At the HSE06 level, PdGeS (Pca2_1) (-0.75% biaxial strain in the (010) plane) shows a unit cell dimension a of 5.832 Å, a length of lattice vector b of 5.965 Å, a c-axis length of 5.797 Å, a density of 6.953 g/cm3, a mean distance to the closest neighbouring atom of 2.338 Å and a shortest bond length from Ge to its first coordination sphere of 2.286 Å. According to r2SCAN+rVV10, C11H16BNO4 (P2_1) has an energy above the convex hull of 142 meV/atom, a crystal binding energy relative to isolated atoms of 4.81 eV/atom and a density of 1.37 g/cm3. At the r2SCAN+rVV10 and r2SCAN level, CaYAuTe3 (P2_1/m) shows a centre of the most intense infrared absorption band of 159 cm⁻¹, an intensity of the strongest IR band of 517 km/mol, a total infrared intensity of 1517 km/mol and a frequency of the highest polar LO mode of 201 cm⁻¹. At the r2SCAN level, YPd2Cu2Ag (Imm2) shows a real part of the relative permittivity at 633 nm of -5.3 and an absorptive part ε_2 of the complex permittivity for 633 nm light of 22. According to r2SCAN, Ba5Pt2Ag (I4/mcm) has a Fermi-level density of states of 0.64 per eV per atom. At the PET-OMAD-S (machine-learned potential) level, Sr8CuN4 (R-3m) shows a stiffness matrix element C44 of 7.75 GPa, a Poisson's ratio (Voigt–Reuss–Hill average) of 0.273, an aggregate compressional wave velocity V_P of 3.389 km/s, an aggregate shear-wave velocity V_S of 1.895 km/s and a Debye temperature (elastic) of 208.8 K. At the r2SCAN+rVV10 level, Ni2SiTe4 (R3m) (remark: the magnetic order is undecided) shows a magnetic moment per atom of 0.04 μ_B/atom. At the r2SCAN level, EuRu2Si2 (I4/mmm) shows an occupation n_3p per Si atom of 2.6 and a centre of gravity of the occupied Si 3p states with respect to the Fermi energy of -3.34 eV. At the r2SCAN level, Ba8Sr2Ag (C2/m) shows a nearest-neighbour bond length d(Ba–Ag) of 3.32 Å, a shortest Ba–Ba distance of 4.38 Å, a shortest Sr–Sr distance of 4.40 Å and a nearest-neighbour bond length d(Ba–Sr) of 4.42 Å. At the r2SCAN level, YCuO3 (Pnma) (at 300 K) shows a third- to second-order force ratio F_3/F_2 in percent at classical thermal displacements of 16, a 100 × τ_4ph⁻¹/τ_total⁻¹ for heat-carrying modes of 4 and a coherences' conductivity κ_C as a percentage of total lattice thermal conductivity of 4. According to r2SCAN, LaAu4Ge2 (P4_2/mnm) has an occupation n_5d per La atom of 2.2, a centre of gravity of the occupied La 5d states with respect to the Fermi energy of -2.75 eV, an occupation n_4f per La atom of 0.2, a centre of gravity of the occupied La 4f states with respect to the Fermi energy of -1.98 eV, an occupation n_5d per Au atom of 9.6 and a centre of gravity of the occupied Au 5d states with respect to the Fermi energy of -4.76 eV. At the r2SCAN+rVV10 level, cubic SrS(100) on top of orthorhombic FeAs2(101) shows an interfacial work of separation of 0.704 J/m^2, a minimum interfacial distance of 2.83 Å and a dipole potential step across the interface of -1.59 eV. According to r2SCAN, Hf4CuZn (P4/mmm) has an imaginary part of the interband dielectric function at 3 eV of 21 and an imaginary part of the interband dielectric function at 5 eV of 9.4. At the r2SCAN level, Mg2Rh5ZnAs2 (P4/mbm) shows a ratio of absorption cross-section to particle volume for a small sphere suspended in water at wavelengths of 400 to 700 nm of 19 μm²/μm³ and a ratio of absorption cross-section to particle volume for a small sphere suspended in water at wavelengths of 700 to 1350 nm of 5.3 μm²/μm³. According to r2SCAN+rVV10, ordered ZrTe0.5Se1.5 (Cc) has a vertical distance between the top and bottom atoms of a layer of 3.39 Å, a monolayer strain on release from the crystal of 0.0 %, a stacking period per layer in the parent crystal of 6.57 Å and a min. interlayer contact length of 3.88 Å. At the r2SCAN+rVV10 level, C15H12N4OS (P-1) shows an average partial charge on carbon by Bader partitioning of 0.30 e, an average partial charge on hydrogen by Bader partitioning of 0.13 e, an average partial charge on oxygen by Bader partitioning of -1.16 e, an average partial charge on nitrogen by Bader partitioning of -1.29 e and an average partial charge on sulfur by Bader partitioning of 0.20 e.